According to r2SCAN+rVV10, La2O2Te (103) [I4/mmm] on top of CsN3 (112) [I4/mcm] has a work of separation of 0.52 J/m², a shortest distance across of 2.70 Å and an interface dipole of 1.64 eV.
At the r2SCAN+rVV10 level, ThP (100) [Fm-3m] on top of PaAs (100) [Fm-3m] shows a work of separation of 2.48 J/m², a shortest distance across of 2.84 Å and a contact potential of -0.357 eV.
At the r2SCAN+rVV10 level, Cu6Sn5 (100) [C2/c] on top of NaBr (110) [Fm-3m] (remark: this method failed a lab check: work of separation) shows a work of separation of 0.44 J/m².
According to r2SCAN+rVV10, Al (111) [Fm-3m] on top of BaSe (100) [Fm-3m] (remark: this method failed a lab check: work of separation) has a work of separation of 0.672 J/m².